DFT results

Compound; Symmetry; System; Method; Calculated min. direct gap [eV]
Rb2CaH4; I4/mmm; -3% biaxial strain in the (110) plane, other dimensions held; mBJ; 5.295